DFT results

- HgS<sub>2</sub>Zn in Pmc2<sub>1</sub>, (100) face, outermost layer HgS, subsurface ZnS, from the bulk band edges: HSE06 hybrid DFT surface electron affinity 4.56 eV
- O<sub>9</sub>Ru<sub>3</sub>Sr in P-3m1, double counting: following, bands: pbesol, kelvin: 600: PBEsol+DMFT at 600 K, paramagnetic paramagnet's gap by DMFT 0.0 eV, mass enhancement by DMFT 1.55, electronic heat capacity coefficient γ by DMFT, per formula unit 28.4 mJ/(mol K²), paramagnet's largest lasting local moment along one axis by DMFT 0.67 μB, largest instantaneous local moment along one axis by DMFT 1.82 μB
- L21 Co<sub>2</sub>FeSi, +0.75% (001) biaxial strain: PET-OMat-S (machine-learned potential) volume 11.1 Å³ per atom
- GePbSe<sub>8</sub>Sn<sub>2</sub> in P2/m: rVV10 lowest optical phonon at the zone centre (negative if imaginary) -43.96 cm⁻¹
- Pt<sub>2</sub>RhZn in Cmmm, under biaxial strain of -4.5% in the (001) plane, other dimensions fixed: r2SCAN+SOC density of states within about 0.2 eV of the Fermi level 0.683 states/eV per atom, mean Fermi velocity 5.205 10⁵ m/s, energy relative to the unstrained cell 116.9 meV/atom, mean in-plane stress, positive in tension -32.63 GPa
- CaAgZn in C2/m: r2SCAN+rVV10 bulk modulus 56 GPa
- BaCu<sub>4</sub>Ge<sub>2</sub> in Cmmm: r2SCAN meta-GGA resistivity times mean free path along worst axis 17.0 ×10⁻¹⁶ Ω m²
- monoclinic TiO(20-1)/tetragonal AcOBr(001): r2SCAN+rVV10 with HSE06 band edges (remark: this method failed a lab check: a barrier's change between two metals on one substrate) electron barrier 0.35 eV, hole barrier 4.84 eV
- Ba2InGa4Sn3 in P-4m2: r2SCAN meta-GGA mean Bader charge (Ba) 1.28 e, mean Bader charge (In) -0.17 e, mean Bader charge (Ga) -0.29 e, mean Bader charge (Sn) -0.42 e
- Sr6Si2NCl in Fm-3m: r2SCAN + spin-orbit coupling valence split off energy 0.036 eV, valence spin splitting 0.00 meV, valence spin splitting coefficient α 0.00 eV Å, conduction spin splitting 0.00 meV, conduction spin splitting coefficient α 0.00 eV Å
- Fe4Si in I4/m: r2SCAN meta-GGA elongation of the equilibrium shape 1.06, flatness of the equilibrium shape 1, share of the equilibrium shape on its main form of face 39 %, mean surface energy of the equilibrium shape 2.18 J/m², formation energy of a 5 nm particle 0.076 eV per atom, sphericity of the equilibrium shape 0.96
- ilmenite-type cobalt metatitanate: r2SCAN meta-GGA energy of formation -2.47 eV per atom [experimental value: formation enthalpy -1207.5 kJ/mol (trigonal, 298 K)]
- MnSeO4 in Cmcm, -2.25% biaxial strain in the (001) plane, other dimensions held: DFT (PBEsol) computed band gap 0.00 eV
- Hf3Ti2In in Cmmm: MS-PBEl density of states within about 0.2 eV of the Fermi level 1.239 states/eV per atom
- ilmenite-type CuVO3 in R-3: DD-RSH-CAM with spin-orbit coupling computed excess of the least direct gap over the band gap by DD-RSH-CAM 0.02 eV
- Ga<sub>2</sub>GeNb<sub>5</sub> in I4/mcm: r2SCAN meta-GGA energy of formation -0.44 eV per atom